cubic GaAs(110) grown on orthorhombic AlGaN2(100) [wurtzite (11-20)] by r²SCAN+rVV10 with HSE06 band edges -> valence offset (film less substrate) 1.95 eV, conduction offset (film less substrate) -1.13 eV
Cu2CdSiSeS3 [Cm], substitutional indium on the cadmium site by r²SCAN with HSE06 band edges -> zero phonon line (hole capture at charge 0) 1.65 eV, relaxation energy (hole capture at charge 0) 0.42 eV, mean phonon energy (hole capture at charge 0) 31 meV, lower bound on the Huang Rhys factor (hole capture at charge 0) 13.4, classical barrier to nonradiative capture (hole capture at charge 0) 0.90 eV, emission peak if radiative (hole capture at charge 0) 1.23 eV
Na14Fe2O9 [P-1] by r²SCAN+U -> field gradient Vzz (Fe) 19.1 ×10²¹ V/m², field gradient's asymmetry (Fe) 0.01
MgCoIrAl [F-43m] by r²SCAN -> elastic constant (C11) 243 GPa, elastic constant (C12) 102 GPa, elastic constant (C44) 115 GPa
LiCuPa2Se6 [P1] by r²SCAN+rVV10 -> quadrupole coupling size (Cu) 25.8 MHz, highest NQR line (Cu) 13.7 MHz
cubic Rb3Bi by r²SCAN shifted to the HSE06 gap+SOC -> direct absorption at 589 nm 27 per μm, efficiency of an ideal solar cell 0.5 μm thick by direct absorption 3.2 %
V2MoSi(110) [Ama2], 5.8 Å film by HSE06 (remark: doubtful: it includes the strain energy of another functional's geometry) -> surface energy 3.00 J/m2
TiCuAl [Imma] by EAM (force field) -> bulk modulus 91 GPa